First-principles data

With DFT-r2SCAN, we obtain for ordered Ge0.125Si0.875 (space group P-43m, No. 215) a Pugh ratio (K/G) of 1.39, a longitudinal sound velocity of 8.20 km/s, a transverse elastic wave velocity vt of 4.96 km/s, an average sound velocity of 5.48 km/s, a Debye temperature of 597 K and a lower limit of lattice thermal conductivity of 1.3 W/(m·K). Calculations on the BaPdTe(10-11) surface (space group P63/mmc, No. 194) (outermost layer a half layer of Ba, subsurface Pd) with r2SCAN+rVV10 yield a mean in-plane tensile surface stress of -0.4 N/m. In the lab, FeBeSi (Γ) shows a density of 5.13 g/cm³. Calculations on FeBeSi (space group I4mm) with DFT-r2SCAN yield a convex hull distance ΔE_hull of 17 meV per atom, a crystal binding energy relative to isolated atoms of 4.63 eV atom⁻¹ and a theoretical density of 5.40 g/cm^3. With PBEsol+DMFT, we obtain for the Vac_Mo^0 defect (next to 6 S) in ordered MoVS2.5Te1.5 (space group P3m1, No. 156) (36-site supercell) a maximum PM-phase persistent d-shell moment of 0.633 Bohr magnetons and a largest unscreened (instantaneous) d-shell local moment of 1.913 Bohr magnetons. With r2SCAN+rVV10, we obtain for ordered K0.5Na0.5CaBr3 (space group R3, No. 146) a convex hull distance ΔE_hull of 31 meV per atom, a crystal binding energy relative to isolated atoms of 3.66 eV atom⁻¹ and a theoretical density of 3.18 g/cm^3. Calculations on CsHSe (space group R3m) with PET-OMAD-S (machine-learned potential) yield a cell volume per atom of 32.4 Å³/atom. With r2SCAN+U, we obtain for Fe6Ti4O15 (space group P-1, No. 2) an electron DOS mass mde of 7.5 mₑ, an effective density of states in the conduction band at 300 K of 5.1e+20 per cm³, an energy offset of the next same-spin conduction band of 0.05 eV, an energy of the opposite-spin conduction band minimum above the CBM of 0.61 eV, a hole effective mass mh* of 16 mₑ and a DOS effective mass m*_DOS (holes) of 6.6 mₑ. With r2SCAN+rVV10, we obtain for the S_N defect (next to 2 Fe) in Ca2FeN2 (space group C2/m, No. 12) (1 out of 12) (remark: not the ground state; doubtful: the cells may be in different spin or electronic states, so their differences needn't come from the stated change) a N(E) within ~0.4 eV of EF of 0.175 states/eV per atom, a spin polarisation in the vicinity of the Fermi level of -8.65 %, a total spin magnetic moment of the cell of 16.98 Bohr magnetons and a largest single-site spin moment (m_max) of 2.582 Bohr magnetons.